Calculated properties

Sr2OTe (Cmcm, No. 63)
functional: r2SCAN+rVV10
unit cell volume: 449.0 Å³
number of formula units Z: 4

elemental potassium (K) (Im-3m, No. 229)
functional: PET-OMAD-S (machine-learned potential)
unit cell volume: 141.1 Å³
number of atoms in the cell: 2